Computed values

Within r2SCAN, monoclinic Pt3Ag5 (C2/m, monoclinic) is found to have a mean Bader basin volume (Pt) of 17.0 Å³ and a mean Bader basin volume (Ag) of 16.0 Å³. monoclinic Cs2BaI4 (C2/m, monoclinic) was studied in r2SCAN+rVV10, where its mean Bader basin volume (Cs) equals 41.5 Å³, its mean Bader basin volume (Ba) equals 29.3 Å³ and its mean Bader basin volume (I) equals 59.1 Å³. Within r2SCAN, monoclinic U2PtSi2 (C2/m, monoclinic) is found to have a mean Bader basin volume (U) of 20.2 Å³, a mean Bader basin volume (Pt) of 22.5 Å³ and a mean Bader basin volume (Si) of 16.1 Å³. Within r2SCAN+rVV10, tetragonal AgIn2AsSe2 (I-4m2, tetragonal) is found to have a mean Bader basin volume (Ag) of 23.9 Å³, a mean Bader basin volume (In) of 22.4 Å³, a mean Bader basin volume (As) of 32.4 Å³ and a mean Bader basin volume (Se) of 32.9 Å³.